DFT (r2SCAN) gives Sc4FeCo3 [Fmmm] a unit cell volume (32 atoms) of 477.1 Å³ and a volume per atom of 14.91 Å³.